First-principles data

crystal	space group	method	result
Nb5Mo	Cmmm	MACE-MPA-0 (machine-learned potential)	conventional cell volume (12 atoms) 212.4 Å³
LiNiSbO4	Imma, #74	r²SCAN+U	conventional cell volume 313.3 Å³; number of atoms in the cell 28
Ge5As2Te8	P-3m1, #164	r²SCAN+D4	conventional cell volume 404.1 Å³; number of atoms in the cell 15; volume per atom 26.94 Å³
PdAg3	P6_3/mmc, #194	r²SCAN	conventional cell volume (Z = 2) 133.4 Å³; volume per atom 16.67 Å³